DFT results

crystal  symmetry  theory  result
cubic Mn5Ni8Sn3  Pm-3m  r2SCAN  unit cell volume 213.9 Å³; number of atoms in the cell 16
rock salt germanium monosulfide  -  PBEsol  unit cell volume 152.1 Å³; number of atoms in the cell 8; volume per atom 19.01 Å³